Computed values

## Ca$_2$MgAs$_2$ (#36), Ca-site Nd (NdCa), 4a (0, 0.2, 0.34)
r2SCAN+rVV10 with HSE06 band edges results
remark: 4f levels left out
(+/0) defect level above the top of the valence band: 1.86 eV
(+/0) defect level below the bottom of the conduction band: 0.04 eV

## KLaTe2 (R-3m), I on Te's site
HSE06 results
(+/0) defect level above the top of the valence band: 2.14 eV
(+/0) defect level below the bottom of the conduction band: 0.06 eV

## 4H-SiC, C-site Cu (CuC), 2a (0, 0, 0.19)
HSE06 results
remark: further charges may be stable
(3+/2+) defect level above the top of the valence band: 1.29 eV
(3+/2+) defect level below the bottom of the conduction band: 1.85 eV
(2+/+) defect level above the top of the valence band: 1.30 eV
(2+/+) defect level below the bottom of the conduction band: 1.84 eV
(+/0) defect level above the top of the valence band: 1.82 eV
(+/0) defect level below the bottom of the conduction band: 1.33 eV

## Ca3SiO (Imma), O vacancy
HSE06 results
remark: further charges may be stable
(+/0) defect level above the top of the valence band: 0.05 eV
(+/0) defect level below the bottom of the conduction band: 0.54 eV